When VSbO4 (I4_1md, #109) is calculated with DFT (r2SCAN), the site-resolved magnetic moment (V) is 1.51 μB. We ran r²SCAN+U on CsVP2O7 (P21/c) and found that its site-resolved magnetic moment (V) is 1.55 μB. We ran r²SCAN+rVV10 on UICl2 (Cmcm) and found that its site-resolved magnetic moment (U) is 2.75 μB. We ran DFT (r2SCAN) on Sc12Co6Te (Im-3) and found that its site-resolved magnetic moment (Sc) is -0.08 μB and its site-resolved magnetic moment (Co) is 0.55 μB. When Zr4Mn2In5 (P2/m, #10) is calculated with DFT (r2SCAN), the site-resolved magnetic moment (Mn) is 3.14 μB. When Zr2VMn3 (P6_3/mmc, #194) is calculated with DFT (r2SCAN), the site-resolved magnetic moment (Zr) is -0.73 μB, the site-resolved magnetic moment (V) is -2.00 μB and the site-resolved magnetic moment (Mn) is 2.99 μB. When FeNi6Pt12 (R-3, #148) is calculated with DFT (r2SCAN), the site-resolved magnetic moment (Fe) is 3.43 μB and the site-resolved magnetic moment (Ni) is 1.01 μB. We ran r²SCAN+rVV10 on Na3InPu3Se8 (R-3m, #166) and found that its site-resolved magnetic moment (Pu) is 4.61 μB. When AgCu2TiS4 (I-42m) is calculated with DFT (r2SCAN), the site-resolved magnetic moment (Ag) is 0.06 μB, the site-resolved magnetic moment (Cu) is 0.18 μB and the site-resolved magnetic moment (S) is 0.07 μB. When K6FeCl8 (Immm, #71) is calculated with r²SCAN+U+rVV10, the site-resolved magnetic moment (Fe) is 3.66 μB. We ran r²SCAN+U on Cr2VMoO6 (R3, #146) and found that its site-resolved magnetic moment (V) is -1.55 μB and its site-resolved magnetic moment (Mo) is -1.67 μB. When WCrNiIr (Pmmm) is calculated with DFT (r2SCAN), the site-resolved magnetic moment (W) is -0.40 μB, the site-resolved magnetic moment (Cr) is 1.69 μB, the site-resolved magnetic moment (Ni) is -0.20 μB and the site-resolved magnetic moment (Ir) is -0.05 μB. When Cr5Si3B (P6_3/mcm, #193) is calculated with DFT (r2SCAN), the site-resolved magnetic moment (Si) is -0.08 μB and the site-resolved magnetic moment (B) is -0.12 μB. We ran DFT (r2SCAN) on Yb2O2Te (P-3m1, #164) and found that its site-resolved magnetic moment (Yb) is 0.67 μB and its site-resolved magnetic moment (Te) is 0.06 μB. When La5Ge2Bi2 (Cmce) is calculated with r²SCAN+rVV10, the site-resolved magnetic moment (Ge) is -0.03 μB. When Ni5Rh2Pt5 (C2/m) is calculated with DFT (r2SCAN), the site-resolved magnetic moment (Rh) is 1.01 μB.